r2SCAN+SOC predicts that AgPdRhO4 (Imma) (remark: The undoped crystal's own electrons and holes change the coefficient by 10 μV/K or more up to 10¹⁸ per cm³ at 300 K, up to 10²⁰ at 600 K and up to 10²¹ at 900 K, and the second set's often at heavier doping and lower temperature too. Those values, of which some even have their sign reversed, hang on the gap, and on giving electrons and holes the same relaxation time. r2SCAN usually makes a gap too narrow. HSE06 gives these bands a gap of 1.21 eV) has an intrinsic electrical conductivity divided by the relaxation time at 300 K of 0.019 ×10¹⁸ per Ω m s, an intrinsic electrical conductivity divided by the relaxation time at 600 K of 0.70 ×10¹⁸ per Ω m s and an intrinsic electrical conductivity divided by the relaxation time at 900 K of 3.0 ×10¹⁸ per Ω m s. r2SCAN+SOC predicts that AgSrP (P63/mmc) (remark: The undoped crystal's own electrons and holes change the coefficient by 10 μV/K or more up to 10¹⁸ per cm³ at 600 K and up to 10¹⁹ at 900 K, and the second set's often at heavier doping and lower temperature too. Those values hang on the gap, and on giving electrons and holes the same relaxation time. r2SCAN usually makes a gap too narrow. HSE06 gives these bands a gap of 0.89 eV) has a σ_aa/τ at zero doping and T = 300 K of 3.4e-05 ×10¹⁸ per Ω m s, a σ_aa/τ at zero doping and T = 600 K of 0.045 ×10¹⁸ per Ω m s, a σ_aa/τ at zero doping and T = 900 K of 0.62 ×10¹⁸ per Ω m s, an intrinsic σ/τ along c at 300 K of 6.2e-06 ×10¹⁸ per Ω m s, an intrinsic σ/τ along c at 600 K of 0.0078 ×10¹⁸ per Ω m s and an intrinsic σ/τ along c at 900 K of 0.11 ×10¹⁸ per Ω m s. r2SCAN+SOC gives PdGeS (Pca21) (remark: The undoped crystal's own electrons and holes change the coefficient by 10 μV/K or more up to 10¹⁸ per cm³ at 300 K, up to 10¹⁹ at 600 K and up to 10²⁰ at 900 K, and the second set's often at heavier doping and lower temperature too. Those values, of which some even have their sign reversed, hang on the gap, and on giving electrons and holes the same relaxation time. r2SCAN usually makes a gap too narrow. HSE06 gives these bands a gap of 0.46 eV) an intrinsic σ/τ along c at 300 K of 0.019 ×10¹⁸ per Ω m s, an intrinsic σ/τ along c at 600 K of 0.69 ×10¹⁸ per Ω m s and an intrinsic σ/τ along c at 900 K of 2.9 ×10¹⁸ per Ω m s. r2SCAN+SOC gives Sc2OSe2 (C2/m) an intrinsic electrical conductivity divided by the relaxation time at 900 K of 0.0016 ×10¹⁸ per Ω m s. HSE06+SOC predicts that Sb2Te5 (C2/m) has a ratio of electrical conductivity to relaxation time along the highest-conductivity axis at 300 K without doping of 0.00032 ×10¹⁸ per Ω m s, a ratio of electrical conductivity to relaxation time along the highest-conductivity axis at 600 K without doping of 0.094 ×10¹⁸ per Ω m s, a ratio of electrical conductivity to relaxation time along the highest-conductivity axis at 900 K without doping of 0.79 ×10¹⁸ per Ω m s, an undoped electrical conductivity normalised by relaxation time τ (second principal axis, 300 K) of 0.00022 ×10¹⁸ per Ω m s, an undoped electrical conductivity normalised by relaxation time τ (second principal axis, 600 K) of 0.057 ×10¹⁸ per Ω m s and an undoped electrical conductivity normalised by relaxation time τ (second principal axis, 900 K) of 0.46 ×10¹⁸ per Ω m s. HSE06+SOC predicts that Al5Mo (P6322) has a σ_aa/τ at zero doping and T = 300 K of 340 ×10¹⁸ per Ω m s, a σ_aa/τ at zero doping and T = 600 K of 340 ×10¹⁸ per Ω m s, a σ_aa/τ at zero doping and T = 900 K of 340 ×10¹⁸ per Ω m s, an intrinsic σ/τ along c at 300 K of 310 ×10¹⁸ per Ω m s, an intrinsic σ/τ along c at 600 K of 310 ×10¹⁸ per Ω m s and an intrinsic σ/τ along c at 900 K of 310 ×10¹⁸ per Ω m s. r2SCAN+SOC gives Se (C2221) an intrinsic electrical conductivity divided by the relaxation time at 900 K of 0.0022 ×10¹⁸ per Ω m s. HSE06+SOC predicts that chalcopyrite copper indium sulfide (I-42d) has a σ_aa/τ at zero doping and T = 900 K of 0.0051 ×10¹⁸ per Ω m s and an intrinsic σ/τ along c at 900 K of 0.0047 ×10¹⁸ per Ω m s. HSE06+SOC predicts that stannite copper zinc silicon selenide has an intrinsic electrical conductivity divided by the relaxation time at 900 K of 0.00041 ×10¹⁸ per Ω m s. HSE06+SOC predicts that BiAl2Sb (I-42d) has a σ_aa/τ at zero doping and T = 600 K of 0.00065 ×10¹⁸ per Ω m s, a σ_aa/τ at zero doping and T = 900 K of 0.025 ×10¹⁸ per Ω m s, an intrinsic σ/τ along c at 600 K of 0.00063 ×10¹⁸ per Ω m s and an intrinsic σ/τ along c at 900 K of 0.023 ×10¹⁸ per Ω m s. HSE06+SOC predicts that SnBa (Cmcm) has an intrinsic electrical conductivity divided by the relaxation time at 300 K of 59 ×10¹⁸ per Ω m s, an intrinsic electrical conductivity divided by the relaxation time at 600 K of 60 ×10¹⁸ per Ω m s and an intrinsic electrical conductivity divided by the relaxation time at 900 K of 64 ×10¹⁸ per Ω m s. HSE06+SOC predicts that Sr2Sb2O2Se3 (C2/m) has an intrinsic electrical conductivity divided by the relaxation time at 600 K of 0.00012 ×10¹⁸ per Ω m s and an intrinsic electrical conductivity divided by the relaxation time at 900 K of 0.0087 ×10¹⁸ per Ω m s. HSE06+SOC predicts that PdY6Br10 (P-1) has an intrinsic electrical conductivity divided by the relaxation time at 600 K of 0.0061 ×10¹⁸ per Ω m s and an intrinsic electrical conductivity divided by the relaxation time at 900 K of 0.12 ×10¹⁸ per Ω m s. r2SCAN+SOC gives Al5C3N (P63mc) (remark: The undoped crystal's own electrons and holes change the coefficient by 10 μV/K or more up to 10¹⁸ per cm³ at 900 K, and the second set's often at heavier doping and lower temperature too. Those values hang on the gap, and on giving electrons and holes the same relaxation time. r2SCAN usually makes a gap too narrow. HSE06 gives these bands a gap of 1.62 eV) a σ_aa/τ at zero doping and T = 600 K of 0.00031 ×10¹⁸ per Ω m s and a σ_aa/τ at zero doping and T = 900 K of 0.022 ×10¹⁸ per Ω m s. HSE06+SOC predicts that BaAl2As2 (P21/c) has an intrinsic electrical conductivity divided by the relaxation time at 900 K of 0.00088 ×10¹⁸ per Ω m s. r2SCAN+SOC gives 3R-MoS2 (R3m) (remark: The undoped crystal's own electrons and holes change the coefficient by 10 μV/K or more up to 10¹⁸ per cm³ at 900 K, and the second set's often at heavier doping and lower temperature too. Those values hang on the gap, and on giving electrons and holes the same relaxation time. r2SCAN usually makes a gap too narrow. HSE06 gives these bands a gap of 1.41 eV) an intrinsic electrical conductivity divided by the relaxation time at 600 K of 0.00058 ×10¹⁸ per Ω m s and an intrinsic electrical conductivity divided by the relaxation time at 900 K of 0.027 ×10¹⁸ per Ω m s.